{"compound": "Cs6AlS4", "space_group": "P63mc, no. 186", "method": "r²SCAN+rVV10", "principal component of the electric field gradient at the aluminum site [×10²¹ V/m²]": 0.25, "Al-site field-gradient asymmetry parameter": 0.00, "absolute value of eQV_zz/h at the aluminum nucleus [MHz]": 0.872, "highest ν_NQR(Al) [MHz]": 0.262}
{"compound": "SrAlBi", "space_group": "Pnma, no. 62", "method": "r²SCAN+rVV10", "principal component of the electric field gradient at the strontium site [×10²¹ V/m²]": 3.54, "Sr-site field-gradient asymmetry parameter": 0.22, "absolute value of eQV_zz/h at the strontium nucleus [MHz]": 26.1, "highest ν_NQR(Sr) [MHz]": 4.34, "principal component of the electric field gradient at the aluminum site [×10²¹ V/m²]": 2.82, "Al-site field-gradient asymmetry parameter": 0.97}
{"compound": "Cu3PS4", "space_group": "Pmn21, no. 31", "system": "Cu(i) migration, ion charge: 1, path: the easiest", "method": "r²SCAN on a learned potential's paths", "E_m [eV]": 0.17}
{"compound": "chalcopyrite MgSiP2", "system": "V(P)", "method": "r²SCAN with HSE06 band edges", "zero-phonon line energy E_ZPL for capture of a hole by the defect with charge 0 [eV]": 1.13, "d_FC (hole capture, initial charge state 0) [eV]": 0.29, "average vibrational quantum for hole capture by a center of charge 0 [meV]": 31, "lower bound to the Huang-Rhys S factor for hole capture at a centre in charge state 0": 9.5, "classical NMP hole-capture barrier (initial charge state 0) [eV]": 0.59, "luminescence peak if a centre of charge 0 captures a hole radiatively [eV]": 0.83}
{"compound": "CaScPt2Zn", "space_group": "I-4m2", "method": "r2SCAN meta-GGA", "ε_2 at 3 eV excluding the intraband (Drude) term": 10, "ε_2 at 5 eV excluding the intraband (Drude) term": 7.4}
{"compound": "Gd2SiO4Te", "space_group": "Pbcm", "system": "at 600 K", "method": "r2SCAN meta-GGA", "frequency at which the normalised accumulated lattice thermal conductivity reaches 50% [cm-1]": 60, "frequency at which the normalised accumulated lattice thermal conductivity reaches 90% [cm-1]": 272}
{"compound": "LaPd6Ge4", "space_group": "P-6m2, no. 187", "method": "r2SCAN meta-GGA", "first-neighbor distance r(Pd–Ge) [Å]": 2.49, "first-neighbor distance r(La–Ge) [Å]": 3.18}
{"compound": "amorphous Si83B17 oxide", "method": "r2SCAN meta-GGA", "remark": "a learned potential made the glass", "ε(0)": 3.775}
{"compound": "TaV2C", "space_group": "Cmcm, no. 63", "method": "r2SCAN meta-GGA", "E_form [eV per atom]": -0.46}
{"compound": "Ti3Pd", "space_group": "Pm-3n, no. 223", "method": "r2SCAN meta-GGA", "mean ε2 over 800–2500 nm (interband only, no Drude term)": 60}
{"compound": "Ca2HfMoO6", "space_group": "P21/c, no. 14", "method": "r²SCAN+U", "rms vibrational amplitude of Mo in the a direction at 298 K [Å]": 0.053, "root-mean-square displacement of molybdenum atoms along b at 298 K [Å]": 0.052, "root-mean-square displacement of molybdenum along the c axis at 298 K [Å]": 0.053, "rms vibrational amplitude of O in the a direction at 298 K [Å]": 0.080, "root-mean-square displacement of oxygen atoms along b at 298 K [Å]": 0.080, "root-mean-square displacement of oxygen along the c axis at 298 K [Å]": 0.082}
{"compound": "C14H13BrF4N2O", "space_group": "P-1, no. 2", "method": "r²SCAN+rVV10", "E_hull [meV per atom]": 331, "cohesive energy [eV per atom]": 4.79, "theoretical density [g cm⁻³]": 1.82}